ZnS0.5625Se0.125Te0.3125/ZnSe heterojunction, (001) orientation, at the in-plane lattice constant of GaAs / HSE06 + SOC / conduction band offset of ZnSe with respect to ZnS0.5625Se0.125Te0.3125 -0.127 eV / valence band offset of ZnS0.5625Se0.125Te0.3125 with respect to ZnSe 0.365 eV / calculated energy gap of ZnS0.5625Se0.125Te0.3125 2.080 eV / calculated energy gap of ZnSe 2.318 eV
Rb4P3 in Cmcm / r²SCAN+rVV10 shifted to the HSE06 gap / calculated E_onset − E_g 0.17 eV / direct absorption edge (α = 10 μm⁻¹) 1.01 eV
ErCu4Al8 in I4/mmm / r2SCAN / average QTAIM atomic volume of Er 16.2 Å^3 / average QTAIM atomic volume of Cu 18.5 Å^3 / average QTAIM atomic volume of Al 12.9 Å^3
lanthanum dititanate in C2/m, at 300 K / r2SCAN / third-order anharmonic force in classically sampled thermal configurations as a percent of the harmonic force 16 / four-phonon share of heat-carrying phonon scattering in per cent 13 / coherence contribution to lattice thermal conductivity in percent 9
Ti3MnRu2 in P4/mmm / r2SCAN / volume 14.4 Å3/atom
monoclinic hafnia, Ba dopant on a Hf site adjacent to a N dopant on an O site (Ba(Hf)–N(O)) / r2SCAN (remark: the host may rearrange around Ba_Hf–N_O(+3); the host may rearrange around Ba_Hf(0); the host may rearrange around N_O(+3)) / pairing energy for Ba(Hf)[0] + N(O)[+3] ⇌ (Ba(Hf)-N(O))[+3] (positive if bound) 3.27 eV
Ba2CeGaS5 in Cmc21 / r²SCAN+rVV10 / DOS-weighted average of E − E_VBM over occupied Ga 4s states -8.78 eV / Ga 4p orbital occupancy per atom 1.7 / S 3p orbital occupancy per atom 4.9 / DOS-weighted average of E − E_VBM over occupied S 3p states -3.16 eV
ordered GaTe0.5Se0.5 in C2/m, sheet, 1 layer / r²SCAN+rVV10 / E_vac − E_VBM 5.76 eV
Bi2RuO5 in Immm / r²SCAN+rVV10 / ΔH_f -1.32 eV/atom
Ti2AsN in R3m / r2SCAN / interband ε_2 at 3 eV 15 / interband ε_2 at 5 eV 8.3
CrRhPt2 in P4/mmm / r²SCAN + SOC / spin magnetization 0.48 T
La8Sc2In in C2/m / r2SCAN / bulk modulus B 30 GPa
SnPt2S4Se2 in P3m1 / PBEsol0 / calculated E_g 1.71 eV
Li3SmBi2 in P-3m1 / r2SCAN / shear modulus μ 31.5 GPa / elastic modulus 75.3 GPa / Poisson's coefficient ν 0.19 / density ρ 7.01 g/cm³ / modulus of hydrostatic compression 41.1 GPa / universal anisotropy index A^U 0.98
Sc2WRh9 in P4/mmm / r2SCAN / ΔH_f -0.53 eV/atom
rock-salt NaBr in Fm-3m, (110) surface, ending in half a plane of NaBr over NaBr, from the bulk band edges / HSE06 / E_vac − E_VBM 7.07 eV
BaRh2Al5 in Immm / r2SCAN / ΔH_f -0.70 eV/atom
w-aluminum nitride, Be dopant on an Al site adjacent to a Ti dopant on an Al site (Be(Al)–Ti(Al)) / HSE06 / pairing energy for p-type limit, E_F = E_v (positive if bound) 0.09 eV / pairing energy for E_F = E_v + E_g/2 (positive if bound) 0.69 eV / pairing energy for n-type limit, E_F = E_c (positive if bound) -0.43 eV / pairing energy for neutral defects (positive if bound) 3.24 eV
HfTiGe in P4/nmm, neutral O interstitial defect (O(i)), 24-atom cell / r2SCAN / max. displacement of host atoms 0.140 Å
ordered Hf0.5Ti0.5Te2 in P2/m, at 6 GPa / HSE06+D3(BJ) / lowest q = 0 optical phonon frequency ν_opt (minus sign if imaginary) 93.37 cm-1
GeAsP in P21, holes / HSE06 + SOC / Seebeck coefficient at 600 K and a carrier concentration of 1e+18 cm⁻³ 638 uV/K / Seebeck coefficient at 600 K and a carrier concentration of 1e+19 cm⁻³ 441 uV/K / Seebeck coefficient at 600 K and a carrier concentration of 1e+20 cm⁻³ 252 uV/K / Seebeck coefficient at 600 K and a carrier concentration of 1e+21 cm⁻³ 95 uV/K
C14H18N2O3S in P-1 / r²SCAN+rVV10 / volume 9.3 Å3/atom
Mn2SnSe4 in Pnma / r²SCAN+rVV10 (remark: without LO-TO splitting) / highest-frequency Γ mode without LO–TO splitting 261 cm-1
trigonal bismuth phosphate / r²SCAN shifted to the HSE06 gap + SOC / direct absorption edge (α = 1 μm⁻¹) 5.04 eV / calculated E_onset − E_g 0.10 eV / direct absorption edge (α = 10 μm⁻¹) 5.13 eV / 589 nm absorption coefficient due to k-conserving transitions 0.00 per μm / limiting efficiency of a 0.5-micrometre-thick solar cell based on the direct absorption spectrum 0.0 %
CrRhPt in I4mm / r2SCAN / plasma energy ħω_p 4.81 eV / root-mean-square Fermi velocity 4.64 ×10⁵ m/s / ρλ 10.8 ×10⁻¹⁶ Ω m² / ħω_p,min 3.29 eV / maximum plasma energy ħω_p 5.42 eV / ρλ along the most favorable axis 8.92 ×10⁻¹⁶ Ω m²
cubic lithium sulfide / PBEsol / ΔH_f -1.35 eV/atom; vs lab value: formation enthalpy -441.4 kJ/mol (298.15 K)
LaAuAs in P3m1 / r2SCAN / calculated band-gap energy (incl. SOC) 0.00 eV
Zr2Se3 in C2/m, (001) surface / r2SCAN / surface energy per unit area 0.56 J/m^2
(11-20)-oriented Rb5AgAs2 surface in R-3m, 8.9 Å film / HSE06 / E_vac − E_CBM 2.38 eV
PbMn3Br8 in R-3m / r²SCAN+U+rVV10 / conduction-band effective mass parallel to the ab plane 1.8 mₑ
TiIrPt in P63/mmc / PBEsol / lowest q = 0 optical phonon frequency ν_opt (minus sign if imaginary) 76.70 cm-1 / phonon-limited in-plane resistivity ρ_ab at room temperature 44.89 μΩ·cm / c-axis ρ_e-ph at room temperature 27.59 μΩ·cm / electron-phonon coupling strength λ 0.546 / 300 K electron mean free path 4.623 nm
Sc2IrCuGa4 in Amm2 / r2SCAN / electric field gradient V_zz at Cu 2.96 ×10²¹ V/m² / (V_xx − V_yy)/V_zz at the Cu site 0.34 / size of the Cu NMR quadrupolar coupling C_Q 15.7 MHz / highest ν_NQR(Cu) 8.02 MHz